- Pb2ReO5 (lead rhenium oxide) (P2/c): r2SCAN shifted to the HSE06 gap computed absorption threshold measured from the band-gap energy 0.08 eV, lowest photon energy with direct absorption coefficient α_dir ≥ 10 μm⁻¹ 1.39 eV, absorption coefficient at 589 nm from direct transitions 23 per μm, ideal solar cell efficiency for a 0.5 μm thick absorber with direct absorption only 29.6 %
- zinc metagermanate (C2/c): r²SCAN O rms displacement from equilibrium along a, ⟨u_a²⟩^(1/2), at 298 K 0.086 Å, root-mean-square displacement of oxygen atoms along b at 298 K 0.086 Å, O c-axis RMS displacement at 298 K 0.082 Å